DFT results

r2SCAN+rVV10 predicts that inverse Heusler Fe2CoSi [F-43m] has a unit cell volume of 171.0 Å³ and a number of formula units Z of 4.
LDA predicts that SnCdO2 [P2_1/m] has a unit cell volume (8 atoms) of 131.3 Å³ and a volume per atom of 16.41 Å³.
r2SCAN+D3(BJ) gives Zr4SeS5Te2 [P1] a conventional cell volume of 306.2 Å³, a number of formula units Z of 1 and a volume per atom of 25.52 Å³.
r2SCAN+D3(BJ) gives TaTiS [P4/nmm] a unit cell volume (6 atoms) of 98.48 Å³ and a volume per atom of 16.41 Å³.
rev-vdW-DF2 gives Al2Sc6O [Fm-3m] a volume of the unit cell (36 atoms) of 679.0 Å³ and a volume per atom of 18.86 Å³.
HSE06+D3(BJ) predicts that Au2P2Se3S [P1] has a unit cell volume (8 atoms) of 173.9 Å³ and a volume per atom of 21.74 Å³.
r²SCAN gives In13Pd6Yb2 [C2/m] a conventional cell volume (42 atoms) of 875.3 Å³ and a volume per atom of 20.84 Å³.
r²SCAN gives WVSi4N8 [Pmma] a cell volume V of 288.7 Å³, a number of formula units Z of 2 and a volume per atom of 10.31 Å³.